First-principles data

r2SCAN+U run on MnZrO₃ (R3c, #161), at 300 K finished: frequency ω at which the normalized cumulative κ_L of 100 nm grains reaches 50% = 95 cm^-1, frequency ω at which the normalized cumulative κ_L of 100 nm grains reaches 90% = 241 cm^-1
r²SCAN run on Sr2Mn3Sb2O2 (I4/mmm), at 300 K finished: frequency ω at which the normalized cumulative κ_L of 100 nm grains reaches 50% = 68 cm^-1, frequency ω at which the normalized cumulative κ_L of 100 nm grains reaches 90% = 208 cm^-1